First-principles data

According to r2SCAN+rVV10 with HSE06 band edges, trigonal Si3N4(10-10) on a ScAuSn(110) substrate has a barrier height for holes going from Si3N4 to ScAuSn of -2.58 eV and a barrier height for electrons going from ScAuSn to Si3N4 of 3.41 eV. At the DFT-r2SCAN level, SrCa12Ag6 in No. 204 shows an interband imaginary permittivity ε″ at 0.5 eV of 78, an interband imaginary permittivity ε″ at 0.75 eV of 57, an interband imaginary permittivity ε″ at 1 eV of 28, an interband imaginary permittivity ε″ at 1.25 eV of 13, an interband imaginary permittivity ε″ at 1.5 eV of 11 and an interband imaginary permittivity ε″ at 2 eV of 5.4. According to DFT-r2SCAN, RhSiTe in No. 14 has a Vzz at the Rh nucleus of 4.04 ×10²¹ V/m², an electric field gradient asymmetry η at the rhodium nucleus of 0.23, a Vzz at the Si nucleus of -7.31 ×10²¹ V/m², an electric field gradient asymmetry η at the silicon nucleus of 0.11, a Vzz at the Te nucleus of -5.85 ×10²¹ V/m² and an electric field gradient asymmetry η at the tellurium nucleus of 0.94. At the DFT-r2SCAN level, Sc5Se4S in No. 71 (remark: metallic, and in good metals electrons carry most of the heat) shows a Pugh's ratio B/G of 1.93, a longitudinal speed of sound of 5.66 km s⁻¹, a transverse acoustic velocity of 3.13 km s⁻¹, an average sound velocity of 3.49 km s⁻¹, a Debye temperature (ΘD) of 384 K and a minimum lattice thermal conductivity of 0.91 W m-1 K-1. According to r2SCAN with HSE06 band edges, the Ru2Si/Ge(111) interface has a ΦBn of 0.78 eV and a ΦBp of -0.12 eV. According to r2SCAN+rVV10, La4CSeS2 in P2/m has a mean imaginary dielectric constant ε₂ due to interband transitions at wavelengths of 800 to 2500 nm of 9.0. According to DFT-r2SCAN, MgSiO3 in Pbcn has a Vzz at the Si nucleus of -4.05 ×10²¹ V/m² and an electric field gradient asymmetry η at the silicon nucleus of 0.43. At the WC level, FeNi3S4 in No. 215 shows a magnetic moment per atom of 0.06 μB/atom. According to DFT-r2SCAN, the TiNi2Ga/AlP(001) interface has a specific interface energy γi of 0.36 J m-2. At the r2SCAN+U level, CrTi6O12 in No. 2 shows a phonon free energy at 50 K of 73 meV per atom, a phonon free energy at 100 K of 72 meV per atom, a phonon free energy at 200 K of 66 meV per atom, a phonon free energy at 298 K of 54 meV per atom, a phonon free energy at 600 K of -20 meV per atom and a phonon free energy at 1000 K of -173 meV per atom. At the DFT-r2SCAN level, Ce3Pt4 in No. 148 shows a plasma energy of 2.08 eV, an rms electron group velocity at EF of 1.73 ×10⁵ m/s, a ρλ of 25.3 ×10⁻¹⁶ Ω m², a ħω_p,min of 1.84 eV, a largest intraband plasma frequency of 2.50 eV and a ρλ product along the best axis of 19.5 ×10⁻¹⁶ Ω m². According to r2SCAN+rVV10, Pb2CuBr5 in No. 15 has an E_f of -0.76 eV atom⁻¹. At the DFT-r2SCAN level, CrPd6Pt2 in P-1 shows a max. NQR freq. (Cr) of 1.03 MHz. At the r2SCAN+rVV10 level, Cs3Pr2TmS6 in C2/m (remark: 4f levels left out) shows a hull distance of 10 meV per atom and a theoretical density of 4.78 g/cm^3. According to DFT-r2SCAN, Hf4ZnC3Br in No. 11 has a mean atomic volume of 15.5 A^3/atom. According to r2SCAN+U, the NiMnF6(0001) surface in No. 148 has a surface energy of 0.61 J m-2.